Calculated properties

At the r2SCAN+rVV10 level, CsTbCdSe3 (space group Cmcm) (at 600 K) shows a cubic forces at classical thermal displacements percent of harmonic of 30, a four phonon percent of heat carrying phonons scattering of 25 and a tunnelling percent of conductivity of 16. At the DFT-r2SCAN level, SnRhCuSe<sub>4</sub> (space group Imma, orthorhombic) (T/K = 300) shows a cubic forces at classical thermal displacements percent of harmonic of 17, a four phonon percent of heat carrying phonons scattering of 6 and a tunnelling percent of conductivity of 4. According to DFT-r2SCAN, MnLaOSe<sub>2</sub> (space group C2/m, monoclinic) (T/K = 600) has a cubic forces at classical thermal displacements percent of harmonic of 26, a four phonon percent of heat carrying phonons scattering of 12 and a tunnelling percent of conductivity of 15. At the r2SCAN+U level, NbFeCa<sub>2</sub>O<sub>6</sub> (space group P2<sub>1</sub>/c, monoclinic) (T/K = 300) shows a cubic forces at classical thermal displacements percent of harmonic of 15, a four phonon percent of heat carrying phonons scattering of 9 and a tunnelling percent of conductivity of 14. According to DFT-r2SCAN, SrZnO<sub>2</sub> (strontium zinc oxide) (space group Pnma, orthorhombic) (T/K = 600) has a cubic forces at classical thermal displacements percent of harmonic of 29, a four phonon percent of heat carrying phonons scattering of 11 and a tunnelling percent of conductivity of 17. According to r2SCAN+U, BaFe2(P2O7)2 (space group P-1) (at 300 K) has a cubic forces at classical thermal displacements percent of harmonic of 13, a four phonon percent of heat carrying phonons scattering of 7 and a tunnelling percent of conductivity of 9. According to DFT-r2SCAN, Cs1 O2 Sm1 (space group P63/mmc) (for T = 300 K) has a cubic forces at classical thermal displacements percent of harmonic of 19, a four phonon percent of heat carrying phonons scattering of 11 and a tunnelling percent of conductivity of 3. According to DFT-r2SCAN, DyMoB4 (space group Pbam) (at 300 K) has a cubic forces at classical thermal displacements percent of harmonic of 12, a four phonon percent of heat carrying phonons scattering of 1 and a tunnelling percent of conductivity of 1. At the r2SCAN+rVV10 level, GeSbS (space group Pnna, orthorhombic) (T/K = 300) shows a cubic forces at classical thermal displacements percent of harmonic of 16, a four phonon percent of heat carrying phonons scattering of 12 and a tunnelling percent of conductivity of 3. At the DFT-r2SCAN level, MoSrN<sub>3</sub> (space group P1, triclinic) (T/K = 300) shows a cubic forces at classical thermal displacements percent of harmonic of 15, a four phonon percent of heat carrying phonons scattering of 9 and a tunnelling percent of conductivity of 3. According to r2SCAN+rVV10, tetragonal BiOCl (space group P4/nmm) (at 600 K) has a cubic forces at classical thermal displacements percent of harmonic of 20, a four phonon percent of heat carrying phonons scattering of 16 and a tunnelling percent of conductivity of 10. According to DFT-r2SCAN, wurtzite cadmium oxide (space group P6<sub>3</sub>mc, hexagonal) (T/K = 300) has a cubic forces at classical thermal displacements percent of harmonic of 26, a four phonon percent of heat carrying phonons scattering of 18 and a tunnelling percent of conductivity of 1. According to DFT-r2SCAN, Na4NpO5 (space group I4/m) (at 600 K) has a cubic forces at classical thermal displacements percent of harmonic of 22, a four phonon percent of heat carrying phonons scattering of 24 and a tunnelling percent of conductivity of 15. According to DFT-r2SCAN, AgY<sub>3</sub>GeS<sub>7</sub> (space group P6<sub>3</sub>, hexagonal) (T/K = 600) has a cubic forces at classical thermal displacements percent of harmonic of 24, a four phonon percent of heat carrying phonons scattering of 17 and a tunnelling percent of conductivity of 39. At the DFT-r2SCAN level, β′-molybdenum trioxide (space group P2<sub>1</sub>/c, monoclinic) (T/K = 300) shows a cubic forces at classical thermal displacements percent of harmonic of 13, a four phonon percent of heat carrying phonons scattering of 11 and a tunnelling percent of conductivity of 17. According to DFT-r2SCAN, LaSiF<sub>7</sub> (space group P2<sub>1</sub>/c, monoclinic) (T/K = 300) has a cubic forces at classical thermal displacements percent of harmonic of 14, a four phonon percent of heat carrying phonons scattering of 21 and a tunnelling percent of conductivity of 24.